First-principles data

cubic Ni4Cu3LaO12 in Im-3, cubic
functional: r2SCAN meta-GGA
net moment per formula unit: 4.0 μB

tetragonal CoSrO2 in I-42d, tetragonal
functional: r2SCAN meta-GGA
total spin moment per formula unit: 0.00 μB

tetragonal Ga4Co5Mn in P4/mmm, tetragonal
functional: r2SCAN meta-GGA
remark: doubtful
total magnetic moment: 4.76 μB per formula unit

Ba2PaPuO6 in Fm-3m
functional: r2SCAN meta-GGA
total spin moment: 0.00 μB per formula unit

cubic FeZrBa2O6 in Fm-3m, cubic
functional: r2SCAN meta-GGA
remark: other calculations of this phase find no net moment
total spin moment: 4.0 μB/formula unit

monoclinic CrCa2SbO6 in P21/c, monoclinic
functional: r2SCAN+U
total spin moment: 3.0 μB/formula unit

rhombohedral InPd4Mn2As in R-3m, rhombohedral
functional: HSE06 hybrid DFT
remark: another spin order may be lower
total magnetic moment per formula unit: 9.32 μB

hexagonal ZnTa in P63/mmc, hexagonal
functional: r2SCAN meta-GGA
magnetic moment: 0.00 μB per formula unit